First-principles data

formula; space group; method; result
monoclinic silver potassium rubidium fluoride AgK2Rb2F5; C2/m, No. 12; r²SCAN+SOC; unit cell volume (Z = 2) 382.4 Å³
MoRhP; P-62m; GGA-PBE; unit cell volume (Z = 3) 124.2 Å³
rock-salt LaO; Fm-3m; r²SCAN+D3(BJ); "unit-cell volume 134.5 Å³; number of formula units Z 4"
Sc5NO5; C2/m; r²SCAN; "volume of the unit cell 255.6 Å³; number of formula units Z 2; volume per atom 11.62 Å³"
tetragonal intermetallic Ru4Ni5; I4/mmm, No. 139; HSE; "unit cell volume 212.3 Å³; number of atoms in the cell 18; volume per atom 11.79 Å³"
monoclinic silver mercury manganese iodide AgHgMnI5; P21, No. 4; r²SCAN+rVV10; "conventional cell volume 567.7 Å³; number of atoms in the cell 16; volume per atom 35.48 Å³"
hexagonal potassium magnesium iodide KMgI3; P63/m, No. 176; r²SCAN+rVV10; "unit-cell volume 383.1 Å³; number of formula units Z 2"
hexagonal calcium rhodium arsenide CaRhAs; P-6m2, No. 187; SevenNet-l3i5 (machine-learned potential); "volume of the conventional unit cell 63.61 Å³; number of atoms in the cell 3; volume per atom 21.20 Å³"
V4MoSe10; R3m; r²SCAN+rVV10; "volume of the unit cell (hexagonal axes, 45 atoms) 923.9 Å³; volume per atom 20.53 Å³"
Zr8Ru3Pd; P4/mmm; HSE; "cell volume 230.3 Å³; number of formula units Z 1; volume per atom 19.19 Å³"
monoclinic copper cadmium gallium sulfide CuCdGaS3; Cm, No. 8; r²SCAN; "volume of the unit cell 247.9 Å³; number of formula units Z 2"
monoclinic SnLa4SbS2; P2/m, No. 10; r²SCAN+rVV10; "cell volume V 241.2 Å³; number of atoms in the cell 8"